Calculated properties

LaMnInS3 (P21/m)
functional: r2SCAN+rVV10
net spin moment: 0.00 μB per atom

La2CoFeO6 (R-3)
functional: r2SCAN+U
net spin moment: 0.50 μB per atom

Fr2MnI6 (Fm-3m)
functional: HISS
net spin moment: 0.33 μB per atom

OsMnV2 (Fm-3m)
functional: r2SCAN
net spin moment: 0.14 μB per atom

Ba3SrCu (P21/m)
functional: r2SCAN
net spin moment: 0.00 μB per atom

In8FeY2 (P4/mmm)
functional: r2SCAN
net spin moment: 0.00 μB per atom

Ru3Ta2Zr (P4/mmm)
functional: r2SCAN
net spin moment: 0.00 μB per atom

rhombohedral perovskite NiPrO3
functional: r2SCAN
net spin moment: 0.60 μB per atom

Mn4Sc2SiGeC2 (Amm2), +4.5% shear, axes [100] and [001]
functional: r2SCAN+rVV10
net spin moment: 0.69 μB per atom

Fe3GaAl2 (P4/mmm)
functional: v2-sregTM
net spin moment: 0.35 μB per atom

Li2CaCrC2H2 (Cmcm)
functional: r2SCAN
net spin moment: 0.01 μB per atom

L21 GaTiNi2
functional: r2SCAN+D4
net spin moment: 0.00 μB per atom

Hf3TaN2 (P21/m)
functional: r2SCAN
net spin moment: 0.00 μB per atom

Mo2PaO8 (Cm)
functional: r2SCAN
net spin moment: 0.09 μB per atom

Y2Co5B4 (Fmmm)
functional: r2SCAN
net spin moment: 0.04 μB per atom

ScMnN2 (P21/c)
functional: r2SCAN
net spin moment: 0.00 μB per atom

KBa5PoB3O9 (Iba2)
functional: HSE06
net spin moment: 0.00 μB per atom

RuAgF7 (P21/c)
functional: r2SCAN+rVV10
net spin moment: 0.00 μB per atom

GaCo5 (C2/m)
functional: PBEsol
net spin moment: 1.15 μB per atom

Sn2Cd2EuSr (P3m1)
functional: r2SCAN
net spin moment: 0.00 μB per atom

AlSr3O4F (I4/mcm)
functional: r2SCAN
net spin moment: 0.00 μB per atom

TiHfCN (R3m)
functional: PBEsol
net spin moment: 0.00 μB per atom

Pd6FeHf (P4/mmm)
functional: PBEsol+SOC
net spin moment: 0.55 μB per atom

Rh7Ni5 (Pmm2)
functional: N12
net spin moment: 0.28 μB per atom